Simulation summary

## TiZrO4 [I4_1md]
PBEsol results
unit cell volume (24 atoms): 276.1 Å³

## Be4ZnSe5 [R3m]
PBEsol+U results
cell volume (hexagonal axes): 539.4 Å³
number of formula units Z: 3

## Nd10OSe14 [I41/acd]
vdW-DF2 results
unit cell volume: 5620 Å³
number of atoms in the cell: 200
volume per atom: 28.10 Å³

## Hf2GeSiO8 [I-4]
PBE results
unit-cell volume: 245.2 Å³
number of formula units Z: 2

## Zr3B4 [Immm]
SG4 results
volume of the unit cell (Z = 2): 165.7 Å³

## La2BaSe4 [Fd-3m]
PBEsol results
unit cell volume (56 atoms): 2042 Å³

## Pb3Ge2Se2Te3 [Imm2]
PET-MAD-S 1.6 (machine-learned potential) results
cell volume (Z = 2): 613.5 Å³

## Pd
WC results
unit cell volume: 58.62 Å³
number of atoms in the cell: 4
volume per atom: 14.65 Å³

## Lu2S3 [R-3c]
TPSS results
remark: doubtful: the result may have an error that comes from the set-up or the analysis
unit-cell volume (hexagonal axes): 661.1 Å³
number of formula units Z: 6

## SnTiPb2O6 [P4/mmm]
PBE results
unit cell volume (Z = 1): 132.2 Å³

## C2H4B2O2 [C2/c]
r²SCAN+rVV10 results
volume of the unit cell (Z = 4): 455.6 Å³
volume per atom: 11.39 Å³

## Cu2AgZn4 [C2/m]
PET-OMat-S (machine-learned potential) results
remark: doubtful
cell volume V: 205.9 Å³
number of atoms in the cell: 14